Simulation summary

crystal  symmetry  case  theory  remark  result
BaZn2In2  I4/mmm  -  r2SCAN  -  formation enthalpy -0.41 eV per atom
CePt2Be2N  I4/mmm  -  PBEsol  -  K0 168 GPa
V2Pd4Pt3  C2/m, No. 12  -  r2SCAN  -  Bader partial charge averaged over V sites 1.36 e; Bader partial charge averaged over Pd sites -0.24 e; Bader partial charge averaged over Pt sites -0.58 e
Hg2Cr2O8·H2O  C2/c, No. 15  holes  r²SCAN+SOC  The holes are so heavy that they may hop rather than move in bands, which the calculation assumes  absolute Seebeck coefficient S(T = 600 K) at doping level N = 1e+18 cm⁻³ 777 uV/K; absolute Seebeck coefficient S(T = 600 K) at doping level N = 1e+19 cm⁻³ 578 uV/K; absolute Seebeck coefficient S(T = 600 K) at doping level N = 1e+20 cm⁻³ 380 uV/K; absolute Seebeck coefficient S(T = 600 K) at doping level N = 1e+21 cm⁻³ 182 uV/K
PtZn2Ge  P63/mmc  -  PBEsol  -  calculated band gap 0.00 eV
Pb3HgTe4  Pm  -  SevenNet-l3i5 (machine-learned potential)  doubtful: it relaxed to a cell whose proportions differ from the given one's by over 8%  cell volume per atom 44.1 A^3/atom
Ni5CuGa3  P63/mcm  -  r2SCAN  -  volume-normalized absorption cross section of a small nanosphere in water (400–700 nm) 24 μm²/μm³; volume-normalized absorption cross section of a small nanosphere in water (700–1350 nm) 5.7 μm²/μm³
Pr2MgIrO6  P2_1/c, No. 14  -  r2SCAN  -  shear modulus 65.1 GPa; E-modulus 173 GPa; Poisson ratio 0.33; mass per unit volume 8.02 g/cm³; inverse volume compressibility 167 GPa; universal anisotropy index A^U 0.99
(001)-oriented NaAuS4O14 surface  P2_1/c, No. 14  top layer O, then O, S, O, O and O, from the bulk band edges  r2SCAN  -  surface electron affinity 6.82 eV
ordered ZnSe0.5Te0.5  P4/mmm, No. 123  -  LDA  -  lowest optical phonon frequency at Γ (imaginary shown as negative) -61.20 cm-1
YIn(PO4)2  I-4m2  -  r2SCAN  -  shear modulus 65.1 GPa; E-modulus 171 GPa; Poisson ratio 0.31; mass per unit volume 4.73 g/cm³; inverse volume compressibility 144 GPa; universal anisotropy index A^U 2.5
ZnMo2O7  P2_1, No. 4  -  r2SCAN  -  K0 15 GPa